Calculated properties

compound  symmetry  theory  conventional cell volume [Å³]  number of formula units Z  volume per atom [Å³]
cesium oxide (Cs2O)  Pnnm  r²SCAN+D3(BJ)-ATM  192.5  2  32.09